Q: What does r2SCAN give for Th<sub>3</sub>MgRh<sub>2</sub>Pb<sub>3</sub> [P6<sub>3</sub>mc, #186]?
A: The unit cell volume is 479.9 Å³ and the number of formula units Z is 2.

Q: What does HSE06 give for BaSrSi [F-43m, #216]?
A: The unit cell volume is 480.2 Å³, the number of formula units Z is 4 and the volume per atom is 40.01 Å³.

Task: estimate the r²SCAN+rVV10 result for ZrRuP2 [Cmc21].
Answer: unit cell volume 253.6 Å³ and number of formula units Z 4

Q: What does r2SCAN give for PtAuPb [Cmcm, #63]?
A: The unit cell volume (Z = 4) is 246.6 Å³.

Q: What does r2SCAN give for MoPt2-type CrNi2 [Immm]?
A: The unit cell volume is 66.60 Å³ and the number of formula units Z is 2.

Q: What does r²SCAN+rVV10 give for MgInPSe [Pmn2<sub>1</sub>, #31]?
A: The unit cell volume (8 atoms) is 207.1 Å³.

Q: What does PET-OMATPES (a learned potential that was trained on r²SCAN), at its own relaxed structure and not DFT's give for B1 BaS?
A: The unit cell volume (Z = 4) is 264.6 Å³.

Task: estimate the r2SCAN result for La2TbAg [I4/mmm].
Answer: unit cell volume 493.9 Å³ and number of atoms in the cell 16

Task: estimate the PBEsol result for YVO4 [I41/amd].
Answer: unit cell volume 315.6 Å³ and number of formula units Z 4

Task: estimate the r2SCAN result for LaNaS<sub>2</sub> [R3m, #160].
Answer: unit cell volume (hexagonal axes) 317.0 Å³, number of formula units Z 3 and volume per atom 26.41 Å³

Q: What does r²SCAN+rVV10 give for LaPmPdSe<sub>3</sub> [P2<sub>1</sub>/m, #11]?
A: The unit cell volume is 302.2 Å³, the number of formula units Z is 2 and the volume per atom is 25.18 Å³.

Task: estimate the PBE result for Pb<sub>2</sub>ZrFeO<sub>6</sub> [Fm-3m, #225] (remark: doubtful).
Answer: unit cell volume (Z = 4) 507.8 Å³ and volume per atom 12.70 Å³